Computed values

[r2SCAN] HfZrTiN3 (space group P3m1, #156): conventional cell volume = 66.51 Å³, number of atoms in the cell = 6
[PET-OMat-S (machine-learned potential)] PtPS (space group P2_13, #198): conventional cell volume (12 atoms) = 201.2 Å³
[PBE+D3(BJ)] Ga2TeSe (space group P-3m1, #164): conventional cell volume = 436.2 Å³, number of atoms in the cell = 16
[PBEsol] Mg2HgCdSe4 (space group P3m1, #156): conventional cell volume (8 atoms) = 219.1 Å³